{"compound": "CaAuAs", "space_group": "P63/mmc", "system": "(10-11) surface, ending in half a plane of Ca over Au", "method": "DFT (r2SCAN)", "Ca surface-atom displacement along the outward normal, referenced to the slab center [Å]": -0.55}
{"compound": "defect chalcopyrite mercury gallium sulfide(100) surface", "system": "top layer a half-occupied layer of S, then a half-occupied layer of S and HgGa2", "method": "DFT (r2SCAN)", "S surface-atom displacement along the outward normal, referenced to the slab center [Å]": 0.10}
{"compound": "Zr3Ti3SiAs2", "space_group": "P-62m", "system": "(10-10) surface, ending in Zr over As", "method": "DFT (r2SCAN)", "Zr surface-atom displacement along the outward normal, referenced to the slab center [Å]": -0.17}
{"compound": "AlAu3Ga4La2(112) surface", "space_group": "P-4m2, No. 115", "system": "top layer AuGa, then La2AuGa2Al", "method": "DFT (r2SCAN)", "Ga surface-atom displacement along the outward normal, referenced to the slab center [Å]": -0.12, "Au surface-atom displacement along the outward normal, referenced to the slab center [Å]": -0.31}
{"compound": "K2MoO3S(100) surface", "space_group": "C2/m, No. 12", "system": "top layer K, then O", "method": "DFT (r2SCAN)", "K surface-atom displacement along the outward normal, referenced to the slab center [Å]": -0.28}
{"compound": "Al4C4Hf(10-10) surface", "space_group": "P-3m1, No. 164", "system": "top layer HfAl2C2, then Al4C4", "method": "DFT (r2SCAN)", "Hf surface-atom displacement along the outward normal, referenced to the slab center [Å]": -0.30}
{"compound": "NiPdSi2(011) surface", "space_group": "P2_1/m, No. 11", "system": "top layer 2 Si, then NiPd", "method": "DFT (r2SCAN)", "Si surface-atom displacement along the outward normal, referenced to the slab center [Å]": -0.18}
{"compound": "C4FeSc3(101) surface", "space_group": "Immm, No. 71", "system": "top layer a half-occupied layer of Sc, then Sc and 2 C", "method": "DFT (r2SCAN)", "Sc surface-atom displacement along the outward normal, referenced to the slab center [Å]": -0.15}